Calculated properties

formula; space group; case; theory; remark; result
TeO2; Ima2, No. 46; hole-type charge carriers; r²SCAN + spin-orbit coupling; -; "Seebeck coefficient at 900 K (doping 1e+18 per cm³) 791 μV/K; Seebeck coefficient at 900 K (doping 1e+19 per cm³) 593 μV/K; Seebeck coefficient at 900 K (doping 1e+20 per cm³) 395 μV/K; Seebeck coefficient at 900 K (doping 1e+21 per cm³) 198 μV/K"
MgSn2F6; P2_1/c, No. 14; hole-type charge carriers; r²SCAN + spin-orbit coupling; -; "Seebeck coefficient at 900 K (doping 1e+18 per cm³) 818 μV/K; Seebeck coefficient at 900 K (doping 1e+19 per cm³) 620 μV/K; Seebeck coefficient at 900 K (doping 1e+20 per cm³) 421 μV/K; Seebeck coefficient at 900 K (doping 1e+21 per cm³) 220 μV/K"
RbHoSe2; R-3m, No. 166; hole-type charge carriers; r²SCAN + spin-orbit coupling; -; "Seebeck coefficient at 900 K (doping 1e+18 per cm³) 626 μV/K; Seebeck coefficient at 900 K (doping 1e+19 per cm³) 429 μV/K; Seebeck coefficient at 900 K (doping 1e+20 per cm³) 241 μV/K; Seebeck coefficient at 900 K (doping 1e+21 per cm³) 104 μV/K"
calcite CaCO3; -; CB electrons; r²SCAN + spin-orbit coupling; -; "Seebeck coefficient at 900 K (doping 1e+18 per cm³) -836 μV/K; Seebeck coefficient at 900 K (doping 1e+19 per cm³) -637 μV/K; Seebeck coefficient at 900 K (doping 1e+20 per cm³) -439 μV/K; Seebeck coefficient at 900 K (doping 1e+21 per cm³) -243 μV/K"
Ga2Te3; Cc, No. 9; hole-type charge carriers; r²SCAN + spin-orbit coupling; The undoped crystal's own electrons and holes change the coefficient by 10 μV/K or more up to 10¹⁸ per cm³ at 900 K, and the second set's often at heavier doping and lower temperature too. Those values hang on the gap, and on giving electrons and holes the same relaxation time. r2SCAN usually makes a gap too narrow. HSE06 gives these bands a gap of 1.15 eV; "Seebeck coefficient at 900 K (doping 1e+18 per cm³) 317 μV/K; Seebeck coefficient at 900 K (doping 1e+19 per cm³) 390 μV/K; Seebeck coefficient at 900 K (doping 1e+20 per cm³) 216 μV/K; Seebeck coefficient at 900 K (doping 1e+21 per cm³) 87 μV/K"
TbAuGe; P63mc; holes; r²SCAN + spin-orbit coupling; The undoped crystal's own electrons and holes change the coefficient by 10 μV/K or more up to 10²⁰ per cm³ at 300 K, up to 10²⁰ at 600 K and up to 10²⁰ at 900 K, and the second set's often at heavier doping and lower temperature too. Those values, of which some even have their sign reversed, hang on the overlap, and on giving electrons and holes the same relaxation time. r2SCAN can close a real gap. In the DFT code and without spin-orbit coupling, HSE06 gives these bands no gap; "Seebeck coefficient at 900 K (doping 1e+18 per cm³) -13 μV/K; Seebeck coefficient at 900 K (doping 1e+19 per cm³) -12 μV/K; Seebeck coefficient at 900 K (doping 1e+20 per cm³) -2 μV/K; Seebeck coefficient at 900 K (doping 1e+21 per cm³) 44 μV/K"
Sr2ScO3F; P4/nmm, No. 129; CB electrons; HSE06 + spin-orbit coupling; -; "Seebeck coefficient at 900 K (doping 1e+18 per cm³) -538 μV/K; Seebeck coefficient at 900 K (doping 1e+19 per cm³) -341 μV/K; Seebeck coefficient at 900 K (doping 1e+20 per cm³) -157 μV/K"
CaPdF6; R-3, No. 148; CB electrons; HSE06 + spin-orbit coupling; The electrons are so heavy that they may hop rather than move in bands, which the calculation assumes; "Seebeck coefficient at 900 K (doping 1e+18 per cm³) -885 μV/K; Seebeck coefficient at 900 K (doping 1e+19 per cm³) -687 μV/K; Seebeck coefficient at 900 K (doping 1e+20 per cm³) -488 μV/K; Seebeck coefficient at 900 K (doping 1e+21 per cm³) -288 μV/K"
InSbSe; Cm; holes; HSE06 + spin-orbit coupling; -; "Seebeck coefficient at 900 K (doping 1e+18 per cm³) 657 μV/K; Seebeck coefficient at 900 K (doping 1e+19 per cm³) 460 μV/K; Seebeck coefficient at 900 K (doping 1e+20 per cm³) 267 μV/K; Seebeck coefficient at 900 K (doping 1e+21 per cm³) 108 μV/K"
monazite-type LaAsO4; P2_1/c, No. 14; hole-type charge carriers; HSE06 + spin-orbit coupling; -; "Seebeck coefficient at 900 K (doping 1e+18 per cm³) 836 μV/K; Seebeck coefficient at 900 K (doping 1e+19 per cm³) 638 μV/K; Seebeck coefficient at 900 K (doping 1e+20 per cm³) 440 μV/K; Seebeck coefficient at 900 K (doping 1e+21 per cm³) 248 μV/K"
bodieite (Bi2(SO4)(TeO3)2); -; hole-type charge carriers; r²SCAN + spin-orbit coupling; The holes are so heavy that they may hop rather than move in bands, which the calculation assumes; "Seebeck coefficient at 900 K (doping 1e+18 per cm³) 856 μV/K; Seebeck coefficient at 900 K (doping 1e+19 per cm³) 658 μV/K; Seebeck coefficient at 900 K (doping 1e+20 per cm³) 460 μV/K; Seebeck coefficient at 900 K (doping 1e+21 per cm³) 264 μV/K"
behoite (Be(OH)2); -; hole-type charge carriers; HSE06 + spin-orbit coupling; -; "Seebeck coefficient at 900 K (doping 1e+18 per cm³) 893 μV/K; Seebeck coefficient at 900 K (doping 1e+19 per cm³) 694 μV/K; Seebeck coefficient at 900 K (doping 1e+20 per cm³) 497 μV/K; Seebeck coefficient at 900 K (doping 1e+21 per cm³) 303 μV/K"
CdZnGe2P4; I-4, No. 82; hole-type charge carriers; HSE06 + spin-orbit coupling; -; "Seebeck coefficient at 900 K (doping 1e+18 per cm³) 687 μV/K; Seebeck coefficient at 900 K (doping 1e+19 per cm³) 490 μV/K; Seebeck coefficient at 900 K (doping 1e+20 per cm³) 296 μV/K; Seebeck coefficient at 900 K (doping 1e+21 per cm³) 129 μV/K"
C4H8Cl2GeO2; C2/c; electrons; HSE06 + spin-orbit coupling; -; "Seebeck coefficient at 900 K (doping 1e+18 per cm³) -755 μV/K; Seebeck coefficient at 900 K (doping 1e+19 per cm³) -556 μV/K; Seebeck coefficient at 900 K (doping 1e+20 per cm³) -359 μV/K; Seebeck coefficient at 900 K (doping 1e+21 per cm³) -168 μV/K"
Rb3(B12H12)Cl; R-3m; holes; r²SCAN + spin-orbit coupling; The holes are so heavy that they may hop rather than move in bands, which the calculation assumes; "Seebeck coefficient at 900 K (doping 1e+18 per cm³) 833 μV/K; Seebeck coefficient at 900 K (doping 1e+19 per cm³) 634 μV/K; Seebeck coefficient at 900 K (doping 1e+20 per cm³) 436 μV/K; Seebeck coefficient at 900 K (doping 1e+21 per cm³) 236 μV/K"
Pb5ZrTi4O15; Cmm2; holes; r²SCAN + spin-orbit coupling; -; "Seebeck coefficient at 900 K (doping 1e+18 per cm³) 632 μV/K; Seebeck coefficient at 900 K (doping 1e+19 per cm³) 434 μV/K; Seebeck coefficient at 900 K (doping 1e+20 per cm³) 242 μV/K; Seebeck coefficient at 900 K (doping 1e+21 per cm³) 90 μV/K"